Calculated properties

Compound	Space group	Method	Remark	Au4Ag3In2–Au4Ag3Cd2 mixing energy (C2/m endmembers as reference) [meV atom⁻¹]
monoclinic Au4Ag3CdIn	Cm, No. 8	GGA-PBEsol	doubtful	4.402